Ta2Ge3 (C2/m); GGA-PBEsol; unit cell volume (Z = 2) 162.5 Å³
WMoGe4 (Cmmm); LDA; volume of the unit cell 176.9 Å³; number of formula units Z 2
Sr2MnO4 (I4/mmm); r2SCAN+U; unit cell volume 179.3 Å³; number of formula units Z 2
MgTe (P42/mnm); LDA; conventional cell volume (8 atoms) 271.2 Å³; volume per atom 33.89 Å³
SrFeO4 (I41/a); r²SCAN; cell volume 329.8 Å³; number of atoms in the cell 24
SiSn (Amm2); GGA-PBE; unit-cell volume 355.3 Å³; number of formula units Z 8; volume per atom 22.20 Å³
Hf2TiNb3N6 (P3m1); MACE-MPA-0 (machine-learned potential); cell volume V 131.8 Å³; number of formula units Z 1; volume per atom 10.99 Å³
YZrPd2 (Amm2); HSE06; unit cell volume (8 atoms) 163.6 Å³